Calculated properties

formula & symmetry & system & functional & remark & result \\
\hline
wurtsalt ZnZrN2 & P3m1 & - & evGW0 from r2SCAN & - & smallest direct gap from eigenvalue self-consistent GW0 3.97 eV \\
C10H17O2PS & C2 & - & r2SCAN+rVV10 & - & formation energy -0.25 eV/atom \\
U2N3 & P-3m1 & - & r2SCAN meta-GGA & metallic, and in good metals electrons carry most of the heat & ratio of bulk to shear moduli (K/G) 2.05; longitudinal speed of sound 5.14 km s⁻¹; speed of sound (transverse waves) 2.80 km s⁻¹; mean sound velocity v_m 3.12 km s⁻¹; T_D 388 K; κ_min 1.0 W m-1 K-1 \\
cubic MoCr4Zn & No. 216 & - & r2SCAN meta-GGA & - & Poisson's ratio (Voigt–Reuss–Hill average) 0.304; longitudinal sound speed in the polycrystalline material 6.802 km s⁻¹; isotropic aggregate V_S 3.609 km s⁻¹; Debye temperature derived from elastic moduli 516.5 K \\
tetragonal HfTiSn4 & No. 97 & - & HSE06 hybrid DFT & - & density of states within about 0.4 eV of the Fermi energy 0.401 states/eV per atom; highest Gamma-point phonon wavenumber of the calculated cell 247.7 cm⁻¹ \\
In(101) on V6C5(0001) & - & - & r2SCAN+rVV10 & - & interface separation energy 2.17 J m-2; minimum distance across the interface d_min 2.30 angstrom; contact potential -1.48 eV \\
rhombohedral magnesium orthotellurate & No. 148 & - & r2SCAN meta-GGA & - & frequency of the most intense Raman mode 770 cm⁻¹; strongest Raman peak area as % of total spectral area 42; Raman scattering efficiency of the most intense mode 140 ×10⁻⁹ per cm per sr; total Raman scattering efficiency 350 ×10⁻⁹ per cm per sr; average electronic dielectric constant 3.12 \\
V2O5(001)/CdTe(110) heterojunction & - & - & r2SCAN+rVV10 with HSE06 band edges & - & VBO (V2O5 − CdTe) -2.61 eV; CBO (V2O5 − CdTe) -1.07 eV \\
trigonal NaAgNpCl6 & No. 163 & - & r2SCAN+U & - & onset of opposite-spin states below the top of the valence band 0.01 eV; energy separation between the spin-up and spin-down conduction band minima 0.73 eV \\
hexagonal ScAlCO & No. 186 & (10-10)-oriented surface & band alignment in G0W0 (on r2SCAN's bands) & - & surface ionisation potential of the most stable crystal face from one-shot GW 4.87 eV; G0W0 electron affinity of the most stable surface 2.29 eV \\
Cu(001) coating on TiO2-ended cubic perovskite-type SrTiO3(001) & - & - & r2SCAN+rVV10 with HSE06 band edges & - & φ_Bn 0.24 eV \\
orthorhombic V5Ni & No. 65 & at 6 GPa & DFT (PBEsol) & - & wavenumber of the lowest-lying optical phonon at the Brillouin zone centre (negative if imaginary) 150.3 cm⁻¹ \\